crystal  space group  functional  min. optical phonon freq. at Γ (imag. as negative) [cm⁻¹]  orientation-averaged linear thermal expansion coefficient α_L(300 K) [ppm/K]  mean Gruneisen parameter ⟨γ⟩ (300 K)  C_p at 300 K [J/(mol K)]  standard entropy at 298.15 K [J/(mol K)]
TiAu2Al  Fm-3m, No. 225  PBEsol  82.22  13.63  2.598  99.64  174.36